First-principles data

| compound | symmetry | functional | result |
|---|---|---|---|
| hexagonal Ti5Sn3P | P6_3/mcm | r2SCAN meta-GGA | E_above_hull 0.0 meV atom⁻¹; cohesive energy per atom 4.73 eV per atom; DOS(EF) 0.56 per eV per atom; unrenormalized Sommerfeld coefficient γ0 11.97 mJ/(mol K²); ρ_calc 6.50 g cm⁻³; spin-orbit-corrected formation energy per atom -0.666 eV per atom |
| monoclinic CaPt2Bi2 | P2_1/m | r²SCAN+rVV10 | E_above_hull 102 meV atom⁻¹; cohesive energy per atom 4.46 eV per atom; DOS(EF) 0.43 per eV per atom; unrenormalized Sommerfeld coefficient γ0 5.10 mJ/(mol K²); ρ_calc 11.5 g cm⁻³; spin-orbit-corrected formation energy per atom -0.467 eV per atom |
| RuZn | P4/nmm | r2SCAN meta-GGA | E_above_hull 44 meV atom⁻¹; cohesive energy per atom 3.96 eV per atom; DOS(EF) 0.37 per eV per atom; unrenormalized Sommerfeld coefficient γ0 1.76 mJ/(mol K²); ρ_calc 10.23 g cm⁻³ |
| Ba5Sr2Zn | Pbam | r2SCAN meta-GGA | E_above_hull 40 meV atom⁻¹; cohesive energy per atom 1.93 eV per atom; DOS(EF) 0.71 per eV per atom; unrenormalized Sommerfeld coefficient γ0 13.44 mJ/(mol K²); ρ_calc 3.48 g cm⁻³ |
| monoclinic NiRh | C2/m | r2SCAN meta-GGA | E_above_hull 33 meV atom⁻¹; cohesive energy per atom 5.01 eV per atom; DOS(EF) 1.21 per eV per atom; unrenormalized Sommerfeld coefficient γ0 5.70 mJ/(mol K²); ρ_calc 10.81 g cm⁻³ |
| CuAgAu4 | C2/m | r2SCAN meta-GGA | E_above_hull 29 meV atom⁻¹; cohesive energy per atom 3.44 eV per atom; DOS(EF) 0.26 per eV per atom; unrenormalized Sommerfeld coefficient γ0 3.66 mJ/(mol K²); ρ_calc 16.02 g cm⁻³; spin-orbit-corrected formation energy per atom -0.032 eV per atom |
| tetragonal Ba2MgAu3In4 | P-4m2 | r2SCAN meta-GGA | E_above_hull 65 meV atom⁻¹; cohesive energy per atom 3.15 eV per atom; DOS(EF) 0.57 per eV per atom; unrenormalized Sommerfeld coefficient γ0 13.4 mJ/(mol K²); ρ_calc 8.36 g cm⁻³; spin-orbit-corrected formation energy per atom -0.595 eV per atom |
| cubic MgPtZn4 | F-43m | r2SCAN meta-GGA | E_above_hull 34 meV atom⁻¹; cohesive energy per atom 2.58 eV per atom; DOS(EF) 0.09 per eV per atom; unrenormalized Sommerfeld coefficient γ0 1.26 mJ/(mol K²); ρ_calc 9.34 g cm⁻³; spin-orbit-corrected formation energy per atom -0.361 eV per atom |
| Hf4O | R-3 | r2SCAN meta-GGA | E_above_hull 3 meV atom⁻¹; cohesive energy per atom 6.84 eV per atom; DOS(EF) 0.23 per eV per atom; unrenormalized Sommerfeld coefficient γ0 2.70 mJ/(mol K²); ρ_calc 13.32 g cm⁻³; spin-orbit-corrected formation energy per atom -1.180 eV per atom |
| tetragonal V2Mn2Ga | I4mm | r2SCAN meta-GGA | E_above_hull 30 meV atom⁻¹; cohesive energy per atom 3.99 eV per atom; DOS(EF) 0.29 per eV per atom; unrenormalized Sommerfeld coefficient γ0 3.45 mJ/(mol K²); ρ_calc 6.65 g cm⁻³ |
| CaCoAgGe | P4/nmm | r2SCAN meta-GGA | E_above_hull 130 meV atom⁻¹; cohesive energy per atom 3.66 eV per atom; DOS(EF) 0.49 per eV per atom; unrenormalized Sommerfeld coefficient γ0 4.60 mJ/(mol K²); ρ_calc 5.97 g cm⁻³ |
| tetragonal Ba2Pt4In3Sn | P-4m2 | r2SCAN meta-GGA | E_above_hull 9 meV atom⁻¹; cohesive energy per atom 4.53 eV per atom; DOS(EF) 0.50 per eV per atom; unrenormalized Sommerfeld coefficient γ0 11.8 mJ/(mol K²); ρ_calc 10.29 g cm⁻³; spin-orbit-corrected formation energy per atom -0.774 eV per atom |